Simulation summary

Q: What does HSE06 hybrid DFT give for VAu₂ (Immm, No. 71) (remark: not the ground state; doubtful: it relaxed to a cell whose proportions differ from the given one's by over 8%)?
A: The electronic DOS in a window of about ±0.2 eV centered on the Fermi energy is 0.336 states/eV per atom, the spin polarization around the Fermi energy is -15.56 % and the largest atomic spin magnetic moment is 2.539 Bohr magnetons.

Q: What does HSE06 hybrid DFT give for ScPd₃Au₃ (R3̄, No. 148)?
A: The calculated band gap is 0.00 eV.